Simulation summary

| Formula | Space group | System | Method | Remark | Result |
|---|---|---|---|---|---|
| BaAgF$_5$ | P$\bar{1}$, #2 | conduction-band electrons | HSE06 + SOC | The electrons are so heavy that they may hop rather than move in bands, which the calculation assumes | highest power factor over relaxation time (300 K) 5.6 ×10¹⁰ W/(m K² s); highest power factor over relaxation time (600 K) 4.9 ×10¹⁰ W/(m K² s); highest power factor over relaxation time (900 K) 4.1 ×10¹⁰ W/(m K² s) |
| BiGaO$_3$ | R3c, #161 | conduction-band electrons | HSE06 + SOC | - | highest power factor over relaxation time (300 K) 9.7 ×10¹⁰ W/(m K² s); highest power factor over relaxation time (600 K) 25 ×10¹⁰ W/(m K² s); highest power factor over relaxation time (900 K) 41 ×10¹⁰ W/(m K² s) |
| CuAu-type In$_{0.5}$Ga$_{0.5}$As | - | conduction-band electrons | r²SCAN + SOC | The undoped crystal's own electrons and holes change the coefficient by 10 μV/K or more up to 10¹⁸ per cm³ at 900 K, and the second set's often at heavier doping and lower temperature too. Those values hang on the gap, and on giving electrons and holes the same relaxation time. r2SCAN usually makes a gap too narrow. HSE06 gives these bands a gap of 0.59 eV | highest power factor over relaxation time (300 K) 0.62 ×10¹⁰ W/(m K² s); highest power factor over relaxation time (600 K) 2.8 ×10¹⁰ W/(m K² s); highest power factor over relaxation time (900 K) 8.7 ×10¹⁰ W/(m K² s) |
| Li3NbO4 | Pmn21 | holes | HSE06 + SOC | The holes are so heavy that they may hop rather than move in bands, which the calculation assumes | highest power factor over relaxation time (300 K) 18 ×10¹⁰ W/(m K² s); highest power factor over relaxation time (600 K) 25 ×10¹⁰ W/(m K² s); highest power factor over relaxation time (900 K) 27 ×10¹⁰ W/(m K² s) |
| SrTi2O5 | Cmcm | holes | r²SCAN + SOC | - | highest power factor over relaxation time (300 K) 16 ×10¹⁰ W/(m K² s); highest power factor over relaxation time (600 K) 30 ×10¹⁰ W/(m K² s); highest power factor over relaxation time (900 K) 45 ×10¹⁰ W/(m K² s) |
| Hf$_3$GeO$_8$ | I$\bar{4}$2m, #121 | holes | HSE06 + SOC | - | highest power factor over relaxation time (300 K) 19 ×10¹⁰ W/(m K² s); highest power factor over relaxation time (600 K) 40 ×10¹⁰ W/(m K² s); highest power factor over relaxation time (900 K) 46 ×10¹⁰ W/(m K² s) |
| CuCoPtS$_4$ | Imma, #74 | conduction-band electrons | r²SCAN + SOC | The undoped crystal's own electrons and holes change the coefficient by 10 μV/K or more up to 10¹⁸ per cm³ at 600 K and up to 10¹⁹ at 900 K, and the second set's often at heavier doping and lower temperature too. Those values hang on the gap, and on giving electrons and holes the same relaxation time. r2SCAN usually makes a gap too narrow. HSE06 gives these bands a gap of 1.16 eV | highest power factor over relaxation time (with a coefficient of at least 100 microvolt per K, 300 K) 24 ×10¹⁰ W/(m K² s) |
| TbAuGe | P6$_3$mc, #186 | holes | HSE06 | - | highest power factor over relaxation time (300 K) 0.93 ×10¹⁰ W/(m K² s); highest power factor over relaxation time (600 K) 3.9 ×10¹⁰ W/(m K² s); highest power factor over relaxation time (900 K) 9.0 ×10¹⁰ W/(m K² s) |
| MgSc2S4 | Fd-3m | electrons | HSE06 + SOC | - | highest power factor over relaxation time (300 K) 7.3 ×10¹⁰ W/(m K² s); highest power factor over relaxation time (600 K) 27 ×10¹⁰ W/(m K² s); highest power factor over relaxation time (900 K) 51 ×10¹⁰ W/(m K² s) |
| SrCaYBiO$_6$ | P$\bar{1}$, #2 | conduction-band electrons | r²SCAN + SOC | - | highest power factor over relaxation time (300 K) 8.6 ×10¹⁰ W/(m K² s); highest power factor over relaxation time (600 K) 27 ×10¹⁰ W/(m K² s); highest power factor over relaxation time (900 K) 43 ×10¹⁰ W/(m K² s) |